DFT results

1. Ta4Mo in R-3m, #166: PBEsol+DMFT electronic heat capacity coefficient γ 14.415 mJ/(mol K²)
2. LaIrGeSi2 in I4mm, #107: r²SCAN energy above hull 0.0 meV/atom, cohesive energy 5.72 eV/atom, states at Fermi level 0.28 per eV per atom, unenhanced Sommerfeld coefficient 3.35 mJ/(mol K²), density 8.14 g/cm³, formation energy with spin-orbit coupling -0.859 eV/atom
3. melt-quenched amorphous GePSeS (atomic ratio Ge:P:Se:S = 8:7:54:31): r²SCAN+rVV10 (remark: a learned potential made the glass) vibrational entropy at 300 K 4.58 k_B per atom, zero-point energy 34.1 meV/atom
4. PdAuZn in Cm: r²SCAN energy above hull 31 meV/atom, cohesive energy 3.37 eV/atom, states at Fermi level 0.21 per eV per atom, unenhanced Sommerfeld coefficient 1.50 mJ/(mol K²), density 13.34 g/cm³, formation energy with spin-orbit coupling -0.381 eV/atom
5. YMn7O12 in Im-3, #204: r²SCAN+U energy above hull 48 meV/atom, states at Fermi level 0.15 per eV per atom, unenhanced Sommerfeld coefficient 7.0 mJ/(mol K²), density 5.38 g/cm³
6. RbAuH4 in C2/c, #15: r²SCAN vibrational entropy (50 K) 37.8 J/(mol K), vibrational entropy (100 K) 70.8 J/(mol K), vibrational entropy (200 K) 114.0 J/(mol K), vibrational entropy (298 K) 144.0 J/(mol K), vibrational entropy (600 K) 211.2 J/(mol K), vibrational entropy (1000 K) 272.4 J/(mol K)
7. Zr3Pt5 in P4/mmm, #123: r²SCAN energy above hull 36 meV/atom, cohesive energy 6.82 eV/atom, states at Fermi level 0.38 per eV per atom, unenhanced Sommerfeld coefficient 7.12 mJ/(mol K²), density 14.58 g/cm³, formation energy with spin-orbit coupling -1.102 eV/atom
8. PrNi5 in P6/mmm, #191: PBEsol+DMFT electronic heat capacity coefficient γ 37.008 mJ/(mol K²); vs experiment: Sommerfeld coefficient 37.02 mJ/(mol K²) (low-temperature value)
9. Ba2Ca2Sb2O in I4/mmm, #139: r²SCAN+rVV10 isochoric heat capacity (50 K) 70.0 J/(mol K), isochoric heat capacity (100 K) 124.6 J/(mol K), isochoric heat capacity (200 K) 157.5 J/(mol K), isochoric heat capacity (298 K) 166.6 J/(mol K), isochoric heat capacity (600 K) 172.2 J/(mol K), isochoric heat capacity (1000 K) 173.6 J/(mol K)
10. Ti2Cu3Ga in R-3m, #166: PBEsol+DMFT electronic heat capacity coefficient γ 64.02 mJ/(mol K²)
11. ScTaRu2 in P4/mmm: r²SCAN energy above hull 0.0 meV/atom, cohesive energy 6.82 eV/atom, states at Fermi level 0.18 per eV per atom, unenhanced Sommerfeld coefficient 1.68 mJ/(mol K²), density 11.09 g/cm³, formation energy with spin-orbit coupling -0.680 eV/atom
12. CaNi3Si2 in P6/mmm, #191, (10-10) in-plane biaxial strain of -1%: PBEsol+DMFT electronic heat capacity coefficient γ 8.556 mJ/(mol K²)
13. La3Ag5 in Fdd2, #43: r²SCAN energy above hull 56 meV/atom, cohesive energy 3.50 eV/atom, states at Fermi level 0.74 per eV per atom, unenhanced Sommerfeld coefficient 13.84 mJ/(mol K²), density 7.71 g/cm³
14. BiCuNi2O6 in Pnnm, #58: PET-OMat, harmonic, at constant volume, on a structure that the potential relaxed and DFT didn't harmonic heat capacity at 298 K by a learned potential 198 J/(mol K)
15. BaNd2PdO5 in P4/mbm, #127: r²SCAN vibrational entropy (50 K) 21.6 J/(mol K), vibrational entropy (100 K) 72.0 J/(mol K), vibrational entropy (200 K) 164.7 J/(mol K), vibrational entropy (298 K) 235.8 J/(mol K), vibrational entropy (600 K) 378.0 J/(mol K), vibrational entropy (1000 K) 489.6 J/(mol K)
16. Ga(SO4)F in C2/c, #15: r²SCAN vibrational entropy (50 K) 6.3 J/(mol K), vibrational entropy (100 K) 27.3 J/(mol K), vibrational entropy (200 K) 74.9 J/(mol K), vibrational entropy (298 K) 115.5 J/(mol K), vibrational entropy (600 K) 210.0 J/(mol K), vibrational entropy (1000 K) 290.5 J/(mol K)
17. MoAl in Cmcm: PBEsol+DMFT electronic heat capacity coefficient γ 3.864 mJ/(mol K²)
18. ScCuGa in P-6m2, #187: r²SCAN energy above hull 18 meV/atom, cohesive energy 4.13 eV/atom, states at Fermi level 0.45 per eV per atom, unenhanced Sommerfeld coefficient 3.15 mJ/(mol K²), density 6.01 g/cm³
19. Sr2Gd2Ge2O in I4/mmm, #139: r²SCAN energy above hull 0.0 meV/atom, cohesive energy 4.68 eV/atom, states at Fermi level 0.10 per eV per atom, unenhanced Sommerfeld coefficient 1.68 mJ/(mol K²), density 5.92 g/cm³
20. Ta2Ga3Al4 in C2/m: r²SCAN energy above hull 95 meV/atom, cohesive energy 4.53 eV/atom, states at Fermi level 0.33 per eV per atom, unenhanced Sommerfeld coefficient 7.02 mJ/(mol K²), density 7.91 g/cm³, formation energy with spin-orbit coupling -0.213 eV/atom
21. SrCaGe4 in Immm, #71: r²SCAN energy above hull 108 meV/atom, cohesive energy 3.69 eV/atom, states at Fermi level 0.32 per eV per atom, unenhanced Sommerfeld coefficient 4.50 mJ/(mol K²), density 4.71 g/cm³
22. K3MoSe4 in I-43m, #217: PBEsol+DMFT electronic heat capacity coefficient γ 25.224 mJ/(mol K²)
23. K3Po2S in P-62m, #189: r²SCAN+rVV10 energy above hull 49 meV/atom, cohesive energy 2.71 eV/atom, states at Fermi level 0.42 per eV per atom, unenhanced Sommerfeld coefficient 5.88 mJ/(mol K²), density 3.98 g/cm³, formation energy with spin-orbit coupling -0.879 eV/atom
24. Sc2NiAs in Amm2, #38, (001) in-plane biaxial strain of -1%: PBEsol+DMFT electronic heat capacity coefficient γ 5.356 mJ/(mol K²)
25. Y2Pt9Bi in P4/mmm: r²SCAN energy above hull 54 meV/atom, cohesive energy 5.85 eV/atom, states at Fermi level 0.45 per eV per atom, unenhanced Sommerfeld coefficient 12.7 mJ/(mol K²), density 17.12 g/cm³, formation energy with spin-orbit coupling -0.646 eV/atom
26. Mn3Sb4(N2H4)2(OH)2S8 in P-1, #2: r²SCAN+rVV10 vibrational entropy (50 K) 81 J/(mol K), vibrational entropy (100 K) 223 J/(mol K), vibrational entropy (200 K) 474 J/(mol K), vibrational entropy (298 K) 660 J/(mol K), vibrational entropy (600 K) 1048 J/(mol K), vibrational entropy (1000 K) 1373 J/(mol K)
27. Sc2Ni in Pnma, #62: r²SCAN energy above hull 0.0 meV/atom, cohesive energy 4.57 eV/atom, states at Fermi level 1.05 per eV per atom, unenhanced Sommerfeld coefficient 7.41 mJ/(mol K²), density 4.41 g/cm³; vs experiment: Sc2Ni (fcc, Fd-3m): Sommerfeld coefficient 14.4 mJ/(mol K²)
28. BaCu2Sb2 in I4/mmm, #139: r²SCAN energy above hull 9 meV/atom, cohesive energy 3.52 eV/atom, states at Fermi level 0.23 per eV per atom, unenhanced Sommerfeld coefficient 2.75 mJ/(mol K²), density 7.10 g/cm³, formation energy with spin-orbit coupling -0.540 eV/atom
29. SiTe2 in P-3m1: r²SCAN+rVV10, harmonic ratio of the lowest phonon gap's upper edge to its lower (1 if there is no gap) by r2SCAN 1.36, zero-point energy by r2SCAN 26.9 meV per atom, vibrational entropy at 298 K by r2SCAN 117.0 J/(mol K)
30. Hf2Nb3Ga4 in P2_1/c, #14: r²SCAN energy above hull 0.0 meV/atom, cohesive energy 5.34 eV/atom, states at Fermi level 0.54 per eV per atom, unenhanced Sommerfeld coefficient 11.34 mJ/(mol K²), density 9.60 g/cm³, formation energy with spin-orbit coupling -0.523 eV/atom
31. In3GaAl2P6 in Pmm2, #25: r²SCAN lowest optical phonon at the zone centre (negative if imaginary) 57.58 cm⁻¹, mean linear thermal expansion coefficient at 300 K 4.138 10⁻⁶/K, mean Grüneisen parameter at 300 K 0.619, heat capacity at constant pressure at 300 K 261.8 J/(mol K), entropy at 298.15 K 325.1 J/(mol K)
32. NbW2Se4Te2 in P3m1, #156: PBEsol+DMFT electronic heat capacity coefficient γ 23.508 mJ/(mol K²)